DFT results

Crystal, Symmetry, observed, Method, Remark, Formation energy from the elements [eV per atom]
monoclinic Ba3Fe2PtO9, C2/m, -, r2SCAN, -, -2.0
monoclinic C13H15N3S, Cc, -, r2SCAN+rVV10, -, 0.0
tetragonal LaTeF, P4/nmm, -, r2SCAN, -, -3.0
rhombohedral Y3Co8Ni, R-3m, -, r2SCAN, -, -0.1
G-phase Nb6Co16Ge7, -, -, r2SCAN, -, -0.2
hexagonal AsCl5, P63/mmc, -, r2SCAN+D3(BJ), -, -0.6
rhombohedral CaSc2SnO6, R3, -, LDA, -, -3.2
monoclinic Na2CaMgF6, P21/c, -, r2SCAN, -, -3.6
trigonal MnGe2SeTe2, P3m1, -, r2SCAN+rVV10, not the ground state, -0.3
calcite-type VBO3, R-3c, -, vdW-DF2, -, -2.6
monoclinic Sc2Br2Cl, C2/m, -, r2SCAN+rVV10, -, -1.8
Cs2HgSe2, Pbam, -, AM05, -, -0.9
rhombohedral Lu6WO12, R-3, -, r2SCAN, -, -3.6
Cs2HgBr, Cmcm, -, PET-OMat-S (machine-learned potential), -, -1.1
orthorhombic Cu2PbSeTe2, Cmc21, -, SevenNet-0 (machine-learned potential), -, -0.2
monoclinic Li2InAlSe2S2, C2, -, MACE-MPA-0 (machine-learned potential), -, -1.1
hexagonal WTeO6, P6/mmm, -, SCAN, doubtful: it includes the strain energy of another functional's geometry, -1.6
triclinic ZnMoO4, P-1, "formation enthalpy -1139.7 kJ/mol, or -1.9687 eV/atom", r2SCAN0, -, -2.0
triclinic Cu2Mo2S5, P-1, -, r2SCAN+rVV10, -, -0.7
monoclinic Ba3Pd4Al7, C2/m, -, r2SCAN, -, -0.6
tetragonal Ti4Mo4C3N, I4mm, -, LDA, doubtful: it includes the strain energy of another functional's geometry, -0.8
monoclinic GaVO4, C2/m, -, r2SCAN+U, -, -2.2
tetragonal ordered Sn0.75Si0.25, I-42d, -, HSE06, doubtful: it includes the strain energy of another functional's geometry, 0.3
Sr2Cu4ZnGe3, P-4m2, -, r2SCAN, -, -0.3